Computed values

KBiMgF6 (P-31c) was studied in r²SCAN, where its occupation n_3p per K atom equals 6.0, its K 3p-band center vs. VBM (occupied states) equals -10.25 eV, its occupation n_6s per Bi atom equals 1.9, its Bi 6s-band center vs. VBM (occupied states) equals -7.05 eV, its occupation n_6p per Bi atom equals 0.9 and its Bi 6p-band center vs. VBM (occupied states) equals -3.81 eV.
Within r²SCAN, La2TiPt4Ge3 (P-4m2) is found to have an occupation n_5d per La atom of 2.2, an occupied La 5d band center relative to the Fermi level of -2.62 eV, an occupation n_4f per La atom of 0.2, an occupied La 4f band center relative to the Fermi level of -2.15 eV, an occupation n_3d per Ti atom of 2.8 and an occupied Ti 3d band center relative to the Fermi level of -2.09 eV.
Within r2SCAN+U, BaVAs<sub>2</sub>O<sub>8</sub> (P2<sub>1</sub>/c, monoclinic) is found to have an occupation n_4p per As atom of 1.2, an As 4p-band center vs. VBM (occupied states) of -6.06 eV, an occupation n_2p per O atom of 5.0 and an O 2p-band center vs. VBM (occupied states) of -3.71 eV.
Within r2SCAN+rVV10, pyrite-type PtBi<sub>2</sub> (Pa-3, cubic) is found to have an occupation n_5d per Pt atom of 9.0, an occupied Pt 5d band center relative to the Fermi level of -3.50 eV, an occupation n_6s per Bi atom of 1.8, an occupied Bi 6s band center relative to the Fermi level of -10.98 eV, an occupation n_6p per Bi atom of 3.1 and an occupied Bi 6p band center relative to the Fermi level of -3.05 eV.
K<sub>3</sub>Lu(PO<sub>4</sub>)<sub>2</sub> (P2<sub>1</sub>/m, monoclinic) was studied in r²SCAN, where its occupation n_3p per P atom equals 1.1, its P 3p-band center vs. VBM (occupied states) equals -4.70 eV, its occupation n_2p per O atom equals 5.1 and its O 2p-band center vs. VBM (occupied states) equals -2.38 eV.
Sc8AsSe4S3 (R-3m) was studied in r²SCAN, where its occupation n_4p per Se atom equals 4.8, its occupied Se 4p band center relative to the Fermi level equals -4.86 eV, its occupation n_3p per S atom equals 4.7 and its occupied S 3p band center relative to the Fermi level equals -5.79 eV.
Within r²SCAN, LaTiO<sub>3</sub>Br (C2/m, monoclinic) is found to have an occupation n_2p per O atom of 4.8, an O 2p-band center vs. VBM (occupied states) of -1.83 eV, an occupation n_4p per Br atom of 5.4 and a Br 4p-band center vs. VBM (occupied states) of -1.11 eV.
zinc-blende GeSi (F-43m, cubic) was studied in r²SCAN, where its occupation n_4s per Ge atom equals 1.3, its Ge 4s-band center vs. VBM (occupied states) equals -9.45 eV, its occupation n_4p per Ge atom equals 2.8, its Ge 4p-band center vs. VBM (occupied states) equals -3.76 eV, its occupation n_3p per Si atom equals 2.7 and its Si 3p-band center vs. VBM (occupied states) equals -3.83 eV.